Calculated properties

We ran PET-OMAD-S (machine-learned potential) on Pb3MgSe4 (R-3m) and found that its volume of the conventional unit cell (hexagonal axes, 24 atoms) is 632.1 Å³.

We ran DFT-LDA on In3GaP2Sb2 (C2) and found that its volume of the conventional unit cell is 439.0 Å³ and its number of formula units Z is 2.

When NbMoAl6 (C2/m) is calculated with SevenNet-0 (machine-learned potential), the volume of the conventional unit cell is 248.9 Å³, the number of atoms in the cell is 16 and the volume per atom is 15.56 Å³.

We ran r2SCAN+rVV10 on HfNBr (hafnium nitride bromide) (P4/nmm) and found that its volume of the conventional unit cell is 113.9 Å³ and its number of atoms in the cell is 6.

When 1T-TaTe2 (P-3m1) is calculated with vdW-DF3-opt2, the volume of the conventional unit cell is 80.87 Å³ and the number of formula units Z is 1.

When TaPd (P4/nmm) is calculated with CHGNet 0.3.0 (machine-learned potential), the volume of the conventional unit cell is 67.08 Å³, the number of atoms in the cell is 4 and the volume per atom is 16.77 Å³.

When TiMoN2 (P-6m2) is calculated with PET-MAD-S 1.6 (machine-learned potential), the volume of the conventional unit cell is 38.44 Å³ and the number of atoms in the cell is 4.

When Pb2SnO4 (lead-tin yellow type I) (I4/mmm) is calculated with HSE, the volume of the conventional unit cell (Z = 2) is 211.8 Å³.

We ran r²SCAN on Rb2Al2PbSn (P4mm) and found that its volume of the conventional unit cell is 197.8 Å³ and its number of formula units Z is 1.

When BiPb2NbO6 (Amm2) is calculated with GGA-PBEsol, the volume of the conventional unit cell (Z = 2) is 335.4 Å³.

We ran GGA-PBEsol on KLaHf2O6 (Amm2) and found that its volume of the conventional unit cell is 272.6 Å³, its number of formula units Z is 2 and its volume per atom is 13.63 Å³.

When AlAs (aluminum arsenide) (Pa-3) is calculated with SCAN, the volume of the conventional unit cell is 336.6 Å³ and the number of formula units Z is 8.

We ran HSE12 on AgIn5 (I4/mcm) and found that its volume of the conventional unit cell is 601.4 Å³ and its number of atoms in the cell is 24.

When Zr3HfO8 (Pmm2) is calculated with GGA-PBEsol, the volume of the conventional unit cell is 132.2 Å³, the number of formula units Z is 1 and the volume per atom is 11.02 Å³.

When L12 TmIn3 is calculated with revPBE, the volume of the conventional unit cell is 101.6 Å³, the number of formula units Z is 1 and the volume per atom is 25.40 Å³.

We ran HSE on Ni3Sn2 (Pnma) and found that its volume of the conventional unit cell is 298.4 Å³ and its number of atoms in the cell is 20.